compound; space group; functional; result
Hf3ZrO; R3; r2SCAN meta-GGA; cell volume V (hexagonal axes, Z = 9) 829.8 Å³
CrSi2; Fddd; HSE06 hybrid DFT; "cell volume V 273.1 Å³; number of atoms in the cell 24"
Cu2AgZn; P4/mmm; r2SCAN meta-GGA; "cell volume V 53.73 Å³; number of atoms in the cell 4"
Al6C3N2; R-3m; HSE06 hybrid DFT; "cell volume V (hexagonal axes, 33 atoms) 356.1 Å³; volume per atom 10.79 Å³"
Ru4Al3Si; Pmmm; PET-OMat-S (machine-learned potential); cell volume V (8 atoms) 106.2 Å³
LuAg2; I4/mmm; optB88-vdW; "cell volume V 122.2 Å³; number of formula units Z 2"
Rb2GeW3O12; C2; r2SCAN meta-GGA; "cell volume V 524.2 Å³; number of formula units Z 2; volume per atom 14.56 Å³"
cubic BaCl2; -; r2SCAN meta-GGA; "cell volume V 400.9 Å³; number of atoms in the cell 12; volume per atom 33.41 Å³"